DFT results

With r²SCAN, we obtain for GaZnNi (space group #47) a mean atomic volume of 14.8 Å³/atom. Calculations on LaNa3Cl6 (space group #146) with GGA-PBEsol yield a mean atomic volume of 27.1 Å³/atom. With r²SCAN+rVV10, we obtain for Ta3SiBi2 (space group C2/m) a mean atomic volume of 23.2 Å³/atom. With r²SCAN, we obtain for Os7Lu4Ge6 (space group #229) a mean atomic volume of 16.5 Å³/atom.